Computed values

Within r2SCAN+U, cubic Cd1 In4 Mn1 O8 [F-43m, No. 216] (temperature: 300, grain: 50) (remark: without scattering by spins) is found to have a largest eigenvalue of κ$_{lat}$ (r2SCAN+U, phonon BTE, T = 300 K) of 13.51 W/m·K, a κ$_l$,avg (300 K, isotopically pure, BTE, r²SCAN+U) of 13.62 W/m·K, a lattice thermal conductivity along the a axis at 300 K from the Boltzmann transport equation with r2SCAN+U of 13.51 W/m·K, a b-axis κ$_L$ at 300 K from the phonon BTE with r2SCAN+U of 13.51 W/m·K and a phonon thermal conductivity in the c direction at 300 K from the BTE with r2SCAN+U force constants of 13.51 W/m·K.

trigonal Cl9 Cu2 Hg1 Rb3 [P-3m1, No. 164] was studied in r2SCAN+U+rVV10, where its magnetic moment per atom equals 0.00 μB/atom.

Within HSE06+SOC, hexagonal Al3 C3 Sc1 [P6$_3$/mmc, No. 194] is found to have an intrinsic electrical conductivity divided by the relaxation time at 600 K of 0.0054 ×10¹⁸ per Ω m s and an intrinsic electrical conductivity divided by the relaxation time at 900 K of 0.11 ×10¹⁸ per Ω m s.

Within DFT-r2SCAN, B3 beryllium telluride is found to have a calculated density of 5.01 g cm⁻³, a ΔE vs. competing phases of -465 meV per atom and a cohesive energy per atom of 3.50 eV atom⁻¹. In experiments on it, the density is 5.09 g/cm³ (zincblende, calculated density) and the cohesive energy is 3.43 eV per atom (heats of formation).